First-principles data

Formula & Symmetry & Method & CIE L* & a* (CIELAB colour) & CIELAB b* & C*$_{ab}$ \\
\hline
AsNi$_{3}$S & Pmc2$_{1}$ & r²SCAN & 79 & -1 & 8 & 8 \\
intermetallic Nb$_{4}$Zn & C2/m & r²SCAN & 83 & -1 & 5 & 5 \\